{"formula": "cubic perovskite rubidium cadmium fluoride", "xc": "PET-OMat-S (machine-learned potential)", "volume of the conventional unit cell (5 atoms) [Å³]": 91.26}
{"formula": "ZnHg2Te3", "sg": "Cmc21", "xc": "PET-MAD-S 1.6+D3(BJ) (machine-learned potential)", "volume of the conventional unit cell [Å³]": 776.0, "number of atoms in the cell": 24, "volume per atom [Å³]": 32.33}
{"formula": "RbCdAs", "sg": "P4/nmm, #129", "xc": "r²SCAN", "volume of the conventional unit cell [Å³]": 177.5, "number of atoms in the cell": 6}
{"formula": "CsRbPdH2", "sg": "R3m", "xc": "HSE06", "volume of the conventional unit cell (hexagonal axes) [Å³]": 472.6, "number of formula units Z": 3}
{"formula": "HfO₂ (hafnium oxide)", "sg": "Pbcn, #60", "xc": "PBEsol", "volume of the conventional unit cell (12 atoms) [Å³]": 145.7}
{"formula": "Ba₃SrH₆N₂Se₁₂", "sg": "P6̄, #174", "xc": "PBE", "volume of the conventional unit cell [Å³]": 586.3, "number of atoms in the cell": 24, "volume per atom [Å³]": 24.43}
{"formula": "Ti₂MoRu", "sg": "P4/mmm, #123", "xc": "PBE", "volume of the conventional unit cell [Å³]": 61.33, "number of formula units Z": 1}
{"formula": "CoIrO3", "sg": "Pmn21", "xc": "r2SCAN+U", "volume of the conventional unit cell (Z = 16) [Å³]": 884.8}
{"formula": "Ca₃AlO", "sg": "Pm3̄m, #221", "xc": "SevenNet-0 (machine-learned potential)", "volume of the conventional unit cell (5 atoms) [Å³]": 113.6}
{"formula": "La₂IrPd₃Ge₄", "sg": "P4mm, #99", "xc": "r²SCAN", "volume of the conventional unit cell [Å³]": 193.3, "number of formula units Z": 1}
{"formula": "BaPb₃", "sg": "R3̄m, #166", "xc": "r²SCAN", "volume of the conventional unit cell (hexagonal axes, 36 atoms) [Å³]": 1234}
{"formula": "Ba₃Ta₂Se₉", "sg": "P2₁/c, #14", "xc": "PBEsol", "volume of the conventional unit cell (56 atoms) [Å³]": 1547}